When Sr3EuN2I2 (P3m1) is calculated with r2SCAN+rVV10, the mean atoms-in-molecules (AIM) basin volume for Sr is 19.4 Å^3, the mean atoms-in-molecules (AIM) basin volume for Eu is 20.9 Å^3, the mean atoms-in-molecules (AIM) basin volume for N is 22.5 Å^3 and the mean atoms-in-molecules (AIM) basin volume for I is 42.2 Å^3.

When ScRuPtIn (F4̄3m, No. 216) is calculated with r²SCAN, the mean atoms-in-molecules (AIM) basin volume for Sc is 9.7 Å^3, the mean atoms-in-molecules (AIM) basin volume for Ru is 19.4 Å^3, the mean atoms-in-molecules (AIM) basin volume for Pt is 22.4 Å^3 and the mean atoms-in-molecules (AIM) basin volume for In is 15.2 Å^3.

When SnVBr₄ (P2/m, No. 10) is calculated with r2SCAN+U+rVV10, the mean atoms-in-molecules (AIM) basin volume for Sn is 23.4 Å^3, the mean atoms-in-molecules (AIM) basin volume for V is 12.7 Å^3 and the mean atoms-in-molecules (AIM) basin volume for Br is 35.3 Å^3.

When Sr₃ScTa₂O₉ (P3̄m1, No. 164) is calculated with r²SCAN, the mean atoms-in-molecules (AIM) basin volume for Sr is 16.7 Å^3, the mean atoms-in-molecules (AIM) basin volume for Sc is 8.0 Å^3, the mean atoms-in-molecules (AIM) basin volume for Ta is 9.2 Å^3 and the mean atoms-in-molecules (AIM) basin volume for O is 13.5 Å^3.

When C₁₀H₁₂CuN₈S₂ (P2₁/c, No. 14) is calculated with r2SCAN+rVV10, the mean atoms-in-molecules (AIM) basin volume for Cu is 10.4 Å^3, the mean atoms-in-molecules (AIM) basin volume for C is 8.8 Å^3, the mean atoms-in-molecules (AIM) basin volume for N is 14.3 Å^3, the mean atoms-in-molecules (AIM) basin volume for H is 6.1 Å^3 and the mean atoms-in-molecules (AIM) basin volume for S is 31.2 Å^3.

When lanthanum gallium garnet (Ia3̄d, No. 230) is calculated with r²SCAN, the mean atoms-in-molecules (AIM) basin volume for La is 17.3 Å^3, the mean atoms-in-molecules (AIM) basin volume for Ga is 8.3 Å^3 and the mean atoms-in-molecules (AIM) basin volume for O is 13.3 Å^3.

We ran r²SCAN on Ca₂Zn₃Ga₄Sn (P4̄m2, No. 115) and found that its mean atoms-in-molecules (AIM) basin volume for Ca is 14.8 Å^3, its mean atoms-in-molecules (AIM) basin volume for Zn is 18.9 Å^3, its mean atoms-in-molecules (AIM) basin volume for Ga is 21.9 Å^3 and its mean atoms-in-molecules (AIM) basin volume for Sn is 26.1 Å^3.

We ran r2SCAN+rVV10 on C₇H₅MnNO₅ (P2₁/c, No. 14) and found that its mean atoms-in-molecules (AIM) basin volume for N is 13.0 Å^3, its mean atoms-in-molecules (AIM) basin volume for H is 4.3 Å^3, its mean atoms-in-molecules (AIM) basin volume for Mn is 10.2 Å^3, its mean atoms-in-molecules (AIM) basin volume for C is 8.2 Å^3 and its mean atoms-in-molecules (AIM) basin volume for O is 15.7 Å^3.

We ran r²SCAN on Na₃Sc₃PuS₈ (R3̄m, No. 166) and found that its mean atoms-in-molecules (AIM) basin volume for Na is 9.3 Å^3, its mean atoms-in-molecules (AIM) basin volume for Sc is 10.2 Å^3, its mean atoms-in-molecules (AIM) basin volume for Pu is 18.2 Å^3 and its mean atoms-in-molecules (AIM) basin volume for S is 31.6 Å^3.

When SrIn₆Ga₂ (P4/mmm, No. 123) is calculated with r²SCAN, the mean atoms-in-molecules (AIM) basin volume for Sr is 21.1 Å^3, the mean atoms-in-molecules (AIM) basin volume for In is 26.4 Å^3 and the mean atoms-in-molecules (AIM) basin volume for Ga is 25.4 Å^3.

We ran r²SCAN on CuScSnS₃ (Cmc2₁, No. 36) and found that its mean atoms-in-molecules (AIM) basin volume for Cu is 12.6 Å^3, its mean atoms-in-molecules (AIM) basin volume for Sc is 10.2 Å^3, its mean atoms-in-molecules (AIM) basin volume for Sn is 23.1 Å^3 and its mean atoms-in-molecules (AIM) basin volume for S is 25.5 Å^3.

We ran r2SCAN+U on BaNi₂F₈ (C2, No. 5) and found that its mean atoms-in-molecules (AIM) basin volume for Ba is 24.4 Å^3, its mean atoms-in-molecules (AIM) basin volume for Ni is 7.1 Å^3 and its mean atoms-in-molecules (AIM) basin volume for F is 13.5 Å^3.

We ran r²SCAN on CmIrO4 (P21/c) and found that its average QTAIM atomic volume of Cm is 16.5 Å^3, its mean atoms-in-molecules (AIM) basin volume for Ir is 11.7 Å^3 and its mean atoms-in-molecules (AIM) basin volume for O is 11.9 Å^3.

When C₂₈H₁₆N₄O₂S₂ (P1̄, No. 2) is calculated with r2SCAN+rVV10, the mean atoms-in-molecules (AIM) basin volume for C is 9.7 Å^3, the mean atoms-in-molecules (AIM) basin volume for H is 6.3 Å^3, the mean atoms-in-molecules (AIM) basin volume for O is 14.1 Å^3, the mean atoms-in-molecules (AIM) basin volume for N is 22.8 Å^3 and the mean atoms-in-molecules (AIM) basin volume for S is 24.3 Å^3.

When CaLaNiPd (Amm2, No. 38) is calculated with r²SCAN, the mean atoms-in-molecules (AIM) basin volume for Ca is 14.6 Å^3, the mean atoms-in-molecules (AIM) basin volume for La is 24.8 Å^3, the mean atoms-in-molecules (AIM) basin volume for Ni is 24.0 Å^3 and the mean atoms-in-molecules (AIM) basin volume for Pd is 29.7 Å^3.

When Rb₃PaSb₃Se₈ (R3̄m, No. 166) is calculated with r2SCAN+rVV10, the mean atoms-in-molecules (AIM) basin volume for Rb is 29.1 Å^3, the mean atoms-in-molecules (AIM) basin volume for Pa is 21.6 Å^3, the mean atoms-in-molecules (AIM) basin volume for Sb is 22.4 Å^3 and the mean atoms-in-molecules (AIM) basin volume for Se is 36.8 Å^3.

When La₃Ni₄P₄ (Immm, No. 71) is calculated with r²SCAN, the mean atoms-in-molecules (AIM) basin volume for La is 20.1 Å^3, the mean atoms-in-molecules (AIM) basin volume for Ni is 13.6 Å^3 and the mean atoms-in-molecules (AIM) basin volume for P is 18.9 Å^3.

We ran r2SCAN+U on Cs₃Pu₄Br₁₂ (Im3̄, No. 204) and found that its mean atoms-in-molecules (AIM) basin volume for Cs is 42.8 Å^3, its mean atoms-in-molecules (AIM) basin volume for Pu is 24.3 Å^3 and its mean atoms-in-molecules (AIM) basin volume for Br is 43.5 Å^3.

We ran r²SCAN on V₆AlSb (Pm3̄, No. 200) and found that its mean atoms-in-molecules (AIM) basin volume for V is 13.1 Å^3, its mean atoms-in-molecules (AIM) basin volume for Al is 13.0 Å^3 and its mean atoms-in-molecules (AIM) basin volume for Sb is 22.8 Å^3.

We ran r2SCAN+U on Co₂O₃F (Cmcm, No. 63) and found that its mean atoms-in-molecules (AIM) basin volume for Co is 7.0 Å^3, its mean atoms-in-molecules (AIM) basin volume for O is 10.3 Å^3 and its mean atoms-in-molecules (AIM) basin volume for F is 10.0 Å^3.

When Y4GaAl12 (Im-3m) is calculated with r²SCAN, the mean atoms-in-molecules (AIM) basin volume for Y is 16.5 Å^3, the mean atoms-in-molecules (AIM) basin volume for Ga is 26.3 Å^3 and the mean atoms-in-molecules (AIM) basin volume for Al is 19.9 Å^3.

We ran r2SCAN+rVV10 on NaCuZn₂Cl₆ (C2/c, No. 15) and found that its mean atoms-in-molecules (AIM) basin volume for Na is 9.2 Å^3, its mean atoms-in-molecules (AIM) basin volume for Cu is 15.4 Å^3, its mean atoms-in-molecules (AIM) basin volume for Zn is 12.5 Å^3 and its mean atoms-in-molecules (AIM) basin volume for Cl is 30.4 Å^3.

We ran r2SCAN+rVV10 on Na₂PaPuSe₄ (P2/m, No. 10) and found that its mean atoms-in-molecules (AIM) basin volume for Na is 9.5 Å^3, its mean atoms-in-molecules (AIM) basin volume for Pa is 22.1 Å^3, its mean atoms-in-molecules (AIM) basin volume for Pu is 22.0 Å^3 and its mean atoms-in-molecules (AIM) basin volume for Se is 36.4 Å^3.

When CrRu₆Ga₅ (Immm, No. 71) is calculated with r²SCAN, the mean atoms-in-molecules (AIM) basin volume for Cr is 9.7 Å^3, the mean atoms-in-molecules (AIM) basin volume for Ru is 16.3 Å^3 and the mean atoms-in-molecules (AIM) basin volume for Ga is 10.9 Å^3.

When FeNi4Pt4 (I4/mmm) is calculated with r²SCAN, the mean atoms-in-molecules (AIM) basin volume for Fe is 9.5 Å^3, the mean atoms-in-molecules (AIM) basin volume for Ni is 10.3 Å^3 and the mean atoms-in-molecules (AIM) basin volume for Pt is 16.5 Å^3.

When Ba2In (Pnma) is calculated with r²SCAN, the mean atoms-in-molecules (AIM) basin volume for Ba is 36.2 Å^3 and the mean atoms-in-molecules (AIM) basin volume for In is 61.6 Å^3.

We ran r²SCAN on cubic perovskite BaPaO₃ and found that its mean atoms-in-molecules (AIM) basin volume for Ba is 26.2 Å^3, its mean atoms-in-molecules (AIM) basin volume for Pa is 16.8 Å^3 and its mean atoms-in-molecules (AIM) basin volume for O is 15.8 Å^3.

When HfMnRh₆ (P4/mmm, No. 123) is calculated with r²SCAN, the mean atoms-in-molecules (AIM) basin volume for Hf is 11.5 Å^3, the mean atoms-in-molecules (AIM) basin volume for Mn is 10.0 Å^3 and the mean atoms-in-molecules (AIM) basin volume for Rh is 15.6 Å^3.

We ran r²SCAN on CaCu₂F₉ (P321, No. 150) and found that its mean atoms-in-molecules (AIM) basin volume for Ca is 12.3 Å^3, its mean atoms-in-molecules (AIM) basin volume for Cu is 6.7 Å^3 and its mean atoms-in-molecules (AIM) basin volume for F is 13.8 Å^3.

When HfNi₄Ir (F4̄3m, No. 216) is calculated with r²SCAN, the mean atoms-in-molecules (AIM) basin volume for Hf is 11.8 Å^3, the mean atoms-in-molecules (AIM) basin volume for Ni is 11.0 Å^3 and the mean atoms-in-molecules (AIM) basin volume for Ir is 18.9 Å^3.

We ran r2SCAN+rVV10 on Mo2TeSe3 (P3m1) and found that its mean atoms-in-molecules (AIM) basin volume for Mo is 14.4 Å^3, its mean atoms-in-molecules (AIM) basin volume for Te is 28.0 Å^3 and its mean atoms-in-molecules (AIM) basin volume for Se is 24.7 Å^3.

When TaV₁₄Mo (Cmmm, No. 65) is calculated with r²SCAN, the mean atoms-in-molecules (AIM) basin volume for Ta is 18.6 Å^3, the mean atoms-in-molecules (AIM) basin volume for V is 13.2 Å^3 and the mean atoms-in-molecules (AIM) basin volume for Mo is 19.5 Å^3.